Compound; Symmetry; Theory; Result
Y8Zn2Ga; C2/m; DFT (r2SCAN); "magnetization 0.025 T; P(EF) -1 %"
CrPO4·H2O; C2/c; r2SCAN+U; magnetization 0.42 T
KFeCrS3; P21/m; DFT (r2SCAN); "magnetization 0.093 T; P(EF) -100 %"
Ni2Pd4Zn; C2/m; DFT (r2SCAN); "magnetization 0.28 T; P(EF) -69 %"
Ag2NiRhF8; P2/m; DFT (r2SCAN); "magnetization 0.070 T; P(EF) 99 %"
NiAlCrO4; P41; r2SCAN+U; magnetization 0.17 T
La3Ag4Zn4; Immm; DFT (r2SCAN); "magnetization 0.022 T; P(EF) -3 %"
Cr(BF4)F; C2/c; r2SCAN+U; magnetization 0.49 T
BaCo4Ge6; I-42m; DFT (r2SCAN); "magnetization 0.036 T; P(EF) 0.0 %"
Ce5Sb3; P63/mcm; r2SCAN+rVV10; "magnetization 0.20 T; P(EF) 37 %"
Sr8Al7; P213; DFT (r2SCAN); "magnetization 0.064 T; P(EF) -1 %"
Cu2PuCl6; P21/c; r2SCAN+U+rVV10; magnetization 0.22 T
K4HgPu3O12; Im-3m; DFT (r2SCAN); magnetization 0.23 T
Ni2Pd9Pt; P4/mmm; DFT (r2SCAN); magnetization 0.38 T
Mn2FePt; I-4m2; DFT (r2SCAN); "magnetization 0.59 T; P(EF) -36 %"
Mo2Fe3Ge; R-3m; DFT (r2SCAN); "magnetization 1.14 T; P(EF) 25 %"